According to r²SCAN, NaIO4 (P21/c, No. 14) has a theoretical lowest direct bandgap of 0.98 eV.